Task: estimate the r²SCAN result for hexagonal Al3Ni2Nd in P6/mmm, no. 191.
Answer: bulk modulus B0 117 GPa

Task: estimate the r2SCAN+rVV10 result for monoclinic GaAgTeS in Cc, no. 9.
Answer: avg. Bader charge (Ag) 0.31 e, avg. Bader charge (Ga) 1.02 e, avg. Bader charge (Te) -0.46 e and avg. Bader charge (S) -0.87 e

Q: What does r²SCAN give for rhombohedral Cr2BaTl2O8 in R-3m, no. 166?
A: The shear modulus is 11.2 GPa, the modulus of elasticity is 31.0 GPa, the transverse contraction ratio is 0.38, the crystal density is 6.08 g/cm³, the inverse volume compressibility is 43.1 GPa and the Ranganathan–Ostoja-Starzewski anisotropy index is 1.3.

Task: estimate the r²SCAN result for monoclinic Ra2GeO4 in C2/m, no. 12.
Answer: total magnetic moment per atom 0.00 μB/atom

Task: estimate the r²SCAN result for monoclinic GaTbRb2Si4O12 in C2/c, no. 15.
Answer: 4p orbital population per Ga atom (occupied states) 0.8, gallium 4p band centre (filled states only, valence band top at zero) -4.04 eV, 3p orbital population per Si atom (occupied states) 0.9, silicon 3p band centre (filled states only, valence band top at zero) -4.33 eV, 2p orbital population per O atom (occupied states) 5.1 and oxygen 2p band centre (filled states only, valence band top at zero) -2.52 eV

Q: What does MS1 give for Zr6CuSb2 in P-62m?
A: The near-Fermi-level density of states (DOS, window half-width ≈ 0.4 eV) is 0.815 states/eV per atom.

Q: What does r²SCAN give for tetragonal Pd5Sc4Y in P4/mmm, no. 123?
A: The ħω_max is 34 meV.

Q: What does r²SCAN give for monoclinic Cu2AsO4Cl in P21/m, no. 11 (at a temperature of 300 K)?
A: The κL is 3.1 W/(m K), the lattice thermal conductivity κ_pure of isotopically pure material is 3.1 W/(m K), the lattice thermal conductivity κL for 100 nm grains is 2.4 W/(m K), the lattice thermal diffusivity (D_lat) is 1.3 mm²/s, the constant-volume volumetric heat capacity ρc_v is 2.32 MJ/(m³ K) and the Cv-weighted anharmonic phonon linewidth as % of frequency is 3.4.

Task: estimate the r²SCAN result for Ba2Nd2Co4O11 in Pmmm (remark: 4f levels left out).
Answer: hull distance 26 meV/atom, crystal density 6.85 g/cm³ and net magnetisation without the 4f contribution 0.00 μB per formula unit

Measurements on ZnGeN2 (orthorhombic, Pna21) find a band gap of 3.3 eV (direct).
Q: What does HSE give for ZnGeN2 in I-42d?
A: The calculated bandgap is 3.02 eV.

Task: estimate the r2SCAN+rVV10 result for La4AsP2O in Cmcm.
Answer: arsenic electric field gradient (Vzz) 10.0 ×10²¹ V/m², EFG asymmetry parameter η at the As site 0.21, abs(CQ) for As 75.4 MHz, highest NQR transition frequency for As 38.0 MHz, phosphorus electric field gradient (Vzz) -0.78 ×10²¹ V/m² and EFG asymmetry parameter η at the P site 0.38

Q: What does r²SCAN give for orthorhombic In3PdSr4 in Pmm2, no. 25?
A: The real part of the dielectric function at 633 nm is -7.0 and the ε2 at 633 nm is 11.

Q: What does r²SCAN give for tetragonal Ni4Ca3Si4N3 in I4/mmm, no. 139?
A: The bulk modulus B0 is 132 GPa.

Q: What does r²SCAN give for Ti6C2N in P42/mnm (remark: metallic, and in good metals electrons carry most of the heat)?
A: The κel at 300 K from the Wiedemann–Franz relation is 27 W/(m K), the K/G is 1.64, the compressional wave velocity is 8.84 km s⁻¹, the shear wave velocity is 5.13 km s⁻¹, the average speed of sound is 5.69 km s⁻¹, the Debye temperature (ΘD) is 724 K and the minimum phonon thermal conductivity is 1.9 W/(m K).

Task: estimate the r2SCAN+rVV10 result for monoclinic C15H10F3NO2 in P21, no. 4.
Answer: effective mass mn* for electrons 2° away from the c axis 3.4 m₀, electron effective mass along [010] 8.9 m₀ and effective mass of conduction electrons along a direction inclined 2° to the reciprocal lattice vector a* 24 m₀

Task: estimate the r2SCAN+rVV10 with HSE06 band edges result for a F atom occupying a Se lattice site (F_{Se}) in monoclinic SnMg4Se6 in Cc, no. 9 (at (0.12, 0.27, 0.29) on Wyckoff site 4a, growth optimized to form this defect).
Answer: formation energy E_f of the defect with charge +1 for a Fermi level at the top of the valence band -0.04 eV, formation energy E_f of the defect with charge 0 for a Fermi level at the top of the valence band 1.62 eV and formation energy E_f of the defect with charge -1 for a Fermi level at the top of the valence band 2.83 eV

Task: estimate the GW (G0W0 from r2SCAN) result for Y2Be2GeO7 in P-421m.
Answer: calculated bandgap 7.36 eV

Task: estimate the r2SCAN with HSE06 band edges result for a Ru self-interstitial (Ru_{i}) in cubic RuYNaH6 in F-43m, no. 216 (defect formation energy minimized over growth conditions) (remark: further charges may be stable).
Answer: formation energy E_f of the defect with charge +2 for a Fermi level at the top of the valence band -3.49 eV, formation energy E_f of the defect with charge +1 for a Fermi level at the top of the valence band -0.98 eV, formation energy E_f of the defect with charge 0 for a Fermi level at the top of the valence band 1.88 eV, formation energy E_f of the defect with charge -1 for a Fermi level at the top of the valence band 5.68 eV, formation energy E_f of the defect with charge -2 for a Fermi level at the top of the valence band 9.84 eV and formation energy E_f of the defect with charge -3 for a Fermi level at the top of the valence band 14.39 eV

Task: estimate the isotropic Eliashberg theory in r2SCAN result for cubic RhSi2 in Fm-3m, no. 225.
Answer: Tc (isotropic Migdal–Eliashberg) 6.8 K

Q: What does r2SCAN+rVV10 with HSE06 band edges give for Y on La's site in LaPS4 in I41/acd (site 8a at 0 0.25 0.38, in the growth that favours it most)?
A: The formation energy E_f of the defect with charge 0 for a Fermi level at the top of the valence band is 0.04 eV.

Task: estimate the r2SCAN+rVV10 result for rhombohedral Hg4NaSbTe3 in R3, no. 146.
Answer: cell volume per atom 31.9 Å³ per atom

Task: estimate the revPBE0+SOC result for Ga2Al2PSb3 in Fmm2.
Answer: isotropic shear modulus μ (Hill approximation) 37.64 GPa, isotropic Young's modulus in the Voigt–Reuss–Hill (VRH) scheme 93.49 GPa, highest Γ-point phonon frequency of the simulation cell 395.9 1/cm, Poisson's ratio (Voigt–Reuss–Hill average) 0.242, empirical Vickers hardness estimate 5.684 GPa and speed of sound (longitudinal, polycrystalline) 4.937 km s⁻¹

Q: What does rSCAN give for RbCsO6 in Cmmm?
A: The near-Fermi-level density of states (DOS, window half-width ≈ 0.2 eV) is 1.534 states/eV per atom.

Q: What does MS-B86bl give for Ag substituting for Ni in ZrIr2Ni in P4/mmm (1 in 8) (remark: doubtful: it includes the strain energy of another functional's geometry)?
A: The ΔE_sub is 1.10 eV.

Q: What does r2SCAN+rVV10 give for amorphous Se0.43Ge0.38Ga0.19 (remark: a learned potential made the glass)?
A: The constant-volume specific heat (harmonic approximation, 500 K) is 0.327 J/g·K and the constant-volume specific heat (harmonic approximation, 600 K) is 0.329 J/g·K.

Q: What does r²SCAN give for MgAu6Zn5 in Cmmm?
A: The average Bader volume per Mg atom is 5.4 Å³, the average Bader volume per Au atom is 21.2 Å³ and the average Bader volume per Zn atom is 11.6 Å³.

Q: What does r²SCAN give for Ti2Co2BiSb in Pm?
A: The m*_DOS (electrons) is 4.2 m₀, the effective density of states for electrons at T = 300 K is 2.2e+20 cm⁻³, the energy of the next conduction band above the lowest one is 0.00 eV, the mh* is 1.2 m₀, the hole DOS effective mass is 2.9 m₀ and the effective density of states in the valence band at 300 K is 1.2e+20 cm⁻³.

Q: What does r²SCAN give for orthorhombic Al3ZnTi2 in Cmmm, no. 65?
A: The titanium electric field gradient (Vzz) is 2.26 ×10²¹ V/m², the EFG asymmetry parameter η at the Ti site is 0.61, the abs(CQ) for Ti is 13.5 MHz, the highest NQR transition frequency for Ti is 2.79 MHz, the zinc electric field gradient (Vzz) is 3.70 ×10²¹ V/m² and the EFG asymmetry parameter η at the Zn site is 0.95.

Task: estimate the r2SCAN+rVV10 result for NaInSeS in I212121.
Answer: sulfur 3p band centre (filled states only, valence band top at zero) -1.65 eV

Q: What does r²SCAN give for the (10-11) facet of hexagonal ScPo in P63/mmc, no. 194?
A: The E_vac − EF is 2.83 eV.

Task: estimate the GGA-PBEsol result for tetragonal Co8Lu3Yb in P-4m2, no. 115.
Answer: ΔEf -0.24 eV/atom

Q: What does optPBE-vdW give for NbAs2 in C2/m?
A: The softest optical mode frequency at q = 0 (negative if unstable) is 125.5 1/cm.